DFT results

We ran r2SCAN on Mg2In7 (space group P-31m) and found that its In 5s contribution to N(EF) in states per eV per In atom is 0.13 and its In 5p contribution to N(EF) in states per eV per In atom is 0.30.